At the PET-OMAD-S (machine-learned potential) level, TiMoN (I-4m2) shows a volume of the conventional unit cell of 140.1 Å³ and a number of atoms in the cell of 12.

According to PBEsol, Ag2PdSn (Pm) has a unit cell volume (8 atoms) of 138.3 Å³.

According to PBEsol, ZrTiSi2 (Pmn21) has a unit cell volume of 127.2 Å³ and a number of formula units Z of 2.

At the r2SCAN level, SrMn2O4 (P21/m) shows a volume of the unit cell of 185.1 Å³, a number of atoms in the cell of 14 and a volume per atom of 13.22 Å³.

At the HSE06 level, EuGe2 (I4/mmm) shows a cell volume of 165.5 Å³, a number of atoms in the cell of 6 and a volume per atom of 27.59 Å³.

At the rVV10 level, SrCaSCl2 (P2/m) shows a conventional cell volume (10 atoms) of 275.8 Å³.

According to PBE, Lu2SCl4 (P-1) has a unit-cell volume (14 atoms) of 387.9 Å³.

According to PBEsol, D023 ZrAl3 (I4/mmm) has a unit-cell volume (16 atoms) of 273.1 Å³.